Computed values

When Br2Cu2O6Sr2Te (space group P21/c, monoclinic) is calculated with r2SCAN+U, the calculated band gap Eg is 2.24 eV.